First-principles data

GaAuMn₂ (space group P4/mmm, #123) by PBE -> unit cell volume 61.39 Å³, number of formula units Z 1, volume per atom 15.35 Å³
BiAl₂As (space group P4̄m2, #115) by r²SCAN+rVV10 -> cell volume V 107.8 Å³, number of atoms in the cell 4, volume per atom 26.94 Å³
HfNiCuO₄ (space group P2/c, #13) by r²SCAN+U -> unit-cell volume (Z = 10) 755.3 Å³, volume per atom 10.79 Å³
Ni₂Au₇ (space group P3̄1m, #162) by r2SCAN -> unit cell volume (Z = 1) 144.8 Å³
AlV₂ (space group Fmmm, #69) by r2SCAN -> unit-cell volume 166.6 Å³, number of atoms in the cell 12
Sn₆Cu₃Ni₂Co (space group P3m1, #156) by r2SCAN -> cell volume V 212.6 Å³, number of formula units Z 1, volume per atom 17.71 Å³
Ir₂CuTe₄ (space group P2/m, #10) by r2SCAN -> unit cell volume 157.9 Å³, number of atoms in the cell 7
Ir4Bi3AsS4 (space group R3) by r2SCAN -> volume of the unit cell (hexagonal axes, Z = 3) 682.4 Å³
Zn₃HgS₄ (space group P4̄3m, #215) by Stillinger-Weber (force field) -> volume of the conventional unit cell (8 atoms) 169.3 Å³
Mn₄N (space group Pm3̄m, #221) by r2SCAN (remark: doubtful) -> conventional cell volume (5 atoms) 63.13 Å³
CdAg₂SiTe₄ (space group Fmm2, #42) by HSE06 -> cell volume 1014 Å³, number of formula units Z 4, volume per atom 31.69 Å³
Al₃CoRu₂ (space group P4/mmm, #123) by PBEsol -> unit cell volume 75.63 Å³, number of formula units Z 1, volume per atom 12.61 Å³
ZrTiSr₂O₆ (space group I4/m, #87) by rigid-ion Morse (force field) -> volume of the conventional unit cell (20 atoms) 262.0 Å³
AuCa₂Na₃O₆ (space group C2/m, #12) by r2SCAN -> unit-cell volume 307.7 Å³, number of atoms in the cell 24
Zr₆PtCl₁₅ (space group Im3̄m, #229) by r²SCAN+rVV10 -> volume of the conventional unit cell 1098 Å³, number of atoms in the cell 44
W₅Ta (space group Cmmm, #65) by revTPSS -> conventional cell volume (12 atoms) 191.0 Å³